{"formula": "Sr6AlIr2O12", "sg": "C2/m", "xc": "DFT-r2SCAN", "transport spin polarization Pt [%]": -100}
{"formula": "monoclinic Sr₆Mn₂RuO₁₂", "sg": "C2/m, #12", "xc": "r2SCAN+U", "transport spin polarization Pt [%]": 100}